{"formula": "Cs2Rb3NpO6", "sg": "C2/m", "xc": "HSE06", "computed Eg [eV]": 3.25}